DFT results

Within r²SCAN+U, V3MoO6 (#146) is found to have a magnetic moment per formula unit of 0.00 μB.

alpha-dicobalt silicate was studied in revPBE (remark: in its own antiferromagnetic order), where its magnetic moment per formula unit equals 0.00 μB.

1T-vanadium(IV) telluride was studied in PBE+D3(BJ) (remark: other calculations of this phase find no net moment), where its magnetic moment per formula unit equals 0.74 μB.

Within DFT (r2SCAN), SmRuSi (#129) (remark: 4f moments left out) is found to have a magnetic moment per formula unit of 0.00 μB.

Within DFT (r2SCAN), Sr2Fe2O5 (#46) is found to have a magnetic moment per formula unit of 0.00 μB.

TiFe2Cd (P4/mmm) was studied in WC (remark: doubtful; another spin order may be lower), where its magnetic moment per formula unit equals 2.98 μB.

Within DFT (PBE), α-diiron trioxide (remark: in its own antiferromagnetic order) is found to have a magnetic moment per formula unit of 0.00 μB.

Within DFT (r2SCAN), Cu4Te5O12Cl4 (P4/n) is found to have a magnetic moment per formula unit of 0.00 μB.

TbP5 (P21/m) was studied in hybrid DFT (HSE06) (remark: 4f moments left out), where its magnetic moment per formula unit equals 0.00 μB.

Within DFT (r2SCAN), Pd6Zn3In (#11) is found to have a magnetic moment per formula unit of 0.00 μB.

Within r²SCAN+rVV10, Hf7ZrO16 (#119) is found to have a magnetic moment per formula unit of 0.00 μB.

Within PBEsol+SOC, Co8RhPt (P4/m) (remark: another spin order may be lower) is found to have a magnetic moment per formula unit of 14.62 μB.

Within DFT (r2SCAN), LiAu3Cd (#15) is found to have a magnetic moment per formula unit of 0.00 μB.

Within DFT (PBEsol), Nb6GaTe (#200) is found to have a magnetic moment per formula unit of 0.00 μB.

Hf2CoCu (#123) was studied in DFT (r2SCAN), where its magnetic moment per formula unit equals 0.48 μB.

Within LDA (VWN), PtNi7 (#225) is found to have a magnetic moment per formula unit of 4.75 μB.

K2UPuO6 (Fm-3m) was studied in r²SCAN+U, where its magnetic moment per formula unit equals 4.0 μB.

Within r²SCAN+rVV10, RbAgBr3 (#221) is found to have a magnetic moment per formula unit of 0.00 μB.

GdMgCu4 (F-43m) was studied in DFT (r2SCAN), where its magnetic moment per formula unit equals 0.00 μB.

Within DFT (r2SCAN), K2CoFeTe3 (Cm) is found to have a magnetic moment per formula unit of 0.00 μB.

Within r²SCAN+rVV10, BaAgCl4 (Cmc21) is found to have a magnetic moment per formula unit of 0.00 μB.

AgCoSiO4 (#20) was studied in PBE+U, where its magnetic moment per formula unit equals 0.00 μB.

GaAl4Sb5 (Imm2) was studied in HSEsol, where its magnetic moment per formula unit equals 0.00 μB.

BaNi2Sn2 (#12) was studied in DFT (r2SCAN), where its magnetic moment per formula unit equals 0.00 μB.

Within DFT (PBEsol), Hf16Ni31CdAl16 (I-43m) is found to have a magnetic moment per formula unit of 0.00 μB.

Within DFT (r2SCAN), W5Si2 (#65) is found to have a magnetic moment per formula unit of 0.00 μB.

Within SOGGA, Heusler TiCo2Al (#225) is found to have a magnetic moment per formula unit of 0.97 μB.

Within RPBE+SOC, Ru3Si (#225) is found to have a magnetic moment per formula unit of 1.7 μB.

1T-Li2NiO2 was studied in hybrid DFT (HSE06) (remark: other calculations of this phase find no net moment), where its magnetic moment per formula unit equals 2.0 μB.

NiRuCuZn3 (#38) was studied in DFT (r2SCAN), where its magnetic moment per formula unit equals 0.00 μB.

Within r²SCAN+U, Ni2Mn3O8 (C2/m) is found to have a magnetic moment per formula unit of 5.00 μB.

WV3Se8 (Cm) was studied in rev-vdW-DF2 (remark: other calculations of this phase find no net moment), where its magnetic moment per formula unit equals 1.80 μB.